First-principles data

SrGaZr2N4 in Cmcm by r2SCAN -> lightness in the CIE L*a*b* color space 57, a* value -6, b* 3, CIE 1976 a,b chroma 6
monoclinic Ag1 K1 Na1 Sb1 in P2<sub>1</sub>/m by r²SCAN+rVV10 -> E(VB) − E(VB−1) 0.00 eV
(001) tetragonal Mn1 Sb1 Ti1 surface in P4/nmm, 12.1 Å thick film by GAM -> surface energy σ 0.36 J/m²
orthorhombic Fe1 Nd3 O6 in Cmc2<sub>1</sub> by r²SCAN+U -> hole effective mass along the c axis 4.6 m_e, effective mass of holes in the b direction 13 m_e, a-axis hole mass m<sub>h</sub>,a 23 m_e
Rb3Ce(BO3)2 in P-3m1 by r²SCAN+U shifted to the HSE06 gap -> optical absorption edge at 1 μm⁻¹ (direct transitions only) 4.92 eV, calculated energy difference ΔE (absorption onset minus band gap) 2.10 eV, optical absorption edge at 10 μm⁻¹ (direct transitions only) 6.99 eV, coefficient of direct absorption for 589 nm light 0.00 per μm, ideal solar cell efficiency for a 0.5 μm thick absorber with direct absorption only 0.5 %
tetragonal ordered Mg<sub>0.5</sub>Zn<sub>0.5</sub>BeS<sub>2</sub> in I-4 by HSE06 -> calculated band gap E<sub>g</sub> 4.13 eV
Pt2Ti2MoWS12 in C2, on the lattice of Pt2Sn2MoWS12 by HSE06 -> magnetization M 0.11 μB/atom
monoclinic As3 Ga2 In1 in Cc, As<sub>In</sub> defect, Δμ at the growth limit of lowest defect ΔH<sub>f</sub> by r²SCAN+rVV10 with HSE06 band edges -> defect formation energy ΔH<sub>D</sub>,q (q = +2, E<sub>F</sub> = E<sub>V</sub>) 0.71 eV, defect formation energy ΔH<sub>D</sub>,q (q = +1, E<sub>F</sub> = E<sub>V</sub>) 0.99 eV, defect formation energy ΔH<sub>D</sub>,q (q = 0, E<sub>F</sub> = E<sub>V</sub>) 1.66 eV, defect formation energy ΔH<sub>D</sub>,q (q = -1, E<sub>F</sub> = E<sub>V</sub>) 3.20 eV
YPdPt4Al2 in I4/mmm by r2SCAN -> calculated E<sub>g</sub>^SOC 0.00 eV
glassy Ge–Sb–Se (20 at.% Ge, 27 at.% Sb and 53 at.% Se) by r²SCAN with HSE06's shift (remark: a learned potential made the glass; this method failed a lab check: Tauc gap, between like materials) -> calculated optical band gap E<sub>g</sub> from the Tauc plot 1.177 eV
orthorhombic Hf3 Mo1 Si2 in Cmmm by PBEsol -> enthalpy of formation -0.52 eV atom⁻¹
tungsten diselenide (0001)/trigonal praseodymium(III) oxide (0001) interface by r²SCAN+rVV10 -> ideal work of separation (W<sub>sep</sub>) 0.362 J/m², closest atomic contact across the interface 3.13 Å, interface dipole Δ -0.00247 eV